GaSbAs2 (R-3m) by SOGGA => min. optical phonon freq. at Γ (imag. as negative) 80.58 1/cm
strontium tantalum hafnium oxide Sr3Ta2HfO9 (No. 164) by HSE06 => atomic volume 13.3 Å³ per atom